Simulation summary

r2SCAN+rVV10 predicts that Cu<sub>2</sub>CdGeTeSe<sub>3</sub> in Cm, monoclinic has a phonon entropy S<sub>ph</sub>(50 K) of 52.0 J/(mol K), a phonon entropy S<sub>ph</sub>(100 K) of 128.0 J/(mol K), a phonon entropy S<sub>ph</sub>(200 K) of 241.6 J/(mol K), a phonon entropy S<sub>ph</sub>(298 K) of 316.0 J/(mol K), a phonon entropy S<sub>ph</sub>(600 K) of 452.0 J/(mol K) and a phonon entropy S<sub>ph</sub>(1000 K) of 553.6 J/(mol K).